Computed values

Formula  Symmetry  Theory  Debye velocity vD [km/s]  Fastest elastic wave speed in any crystal direction [km/s]  Speed of the slowest acoustic mode in its slowest direction [km/s]  Polycrystalline acoustic impedance [MRayl]  Minimum lattice thermal conductivity at 300 K (Cahill model) [W m-1 K-1]
K2SiN2  Ibam  DFT (r2SCAN)  2.70  9.45  1.47  14.3  0.84
ordered ZnGe0.5Si0.5P2  I-4  r2SCAN+rVV10  4.26  7.04  3.17  25.4  0.96
ScAlO3 (scandium orthoaluminate)  C2/m  DFT (r2SCAN)  5.42  10.01  3.94  31.7  1.48